Simulation summary

crystal; symmetry; case; method; remark; result
ordered Mg0.5Cd0.5O; No. 160; magnesium-site nickel (Ni_Mg); r²SCAN with HSE06 band edges; further charges may be stable; "ZPL energy for hole capture by the 0 charge state 1.29 eV; reorganisation energy λ for hole capture by a centre of charge 0 0.69 eV; mean phonon energy of the q → q + 1 hole-capture transition with q = 0 57 meV; Huang–Rhys factor S (lower bound, hole capture, q = 0) 12.1"
La3CuGeS7; No. 173; sulfur-site nitrogen (N_S), on the 6c site with fractional coordinates (0.11, 0.59, 0.73); r²SCAN with HSE06 band edges; further charges may be stable; "zero-phonon transition energy for electron capture by the q = 0 defect 2.09 eV; E_rel (e⁻ capture at q = 0) 0.36 eV; average vibrational quantum for electron capture by a centre of charge 0 23 meV; lower bound on the electron–phonon coupling strength (Huang–Rhys S) for electron capture at defect charge 0 15.6; classical barrier for electron capture by multiphonon emission at a center of charge 0 2.06 eV; emission maximum assuming radiative electron capture by a center of charge 0 1.73 eV"
tetragonal yttrium oxyfluoride; -; oxygen vacancy (V_O); r²SCAN with HSE06 band edges; further charges may be stable; "ZPL energy for hole capture by the +1 charge state 4.11 eV; reorganisation energy λ for hole capture by a centre of charge +1 1.74 eV; mean phonon energy of the q → q + 1 hole-capture transition with q = +1 44 meV; Huang–Rhys factor S (lower bound, hole capture, q = +1) 39.6; classical barrier for nonradiative hole capture in charge state +1 0.81 eV; PL band maximum ħω_max for radiative capture of a VBM hole in charge state +1 2.37 eV"
chalcopyrite copper gallium diselenide; -; copper on the gallium site (Cu_Ga); DFT-HSE06; further charges may be stable; "ZPL energy for hole capture by the -2 charge state 0.80 eV; reorganisation energy λ for hole capture by a centre of charge -2 0.08 eV; PL band maximum ħω_max for radiative capture of a VBM hole in charge state -2 0.73 eV; emission FWHM at 300 K for hole capture in charge state -2 0.15 eV"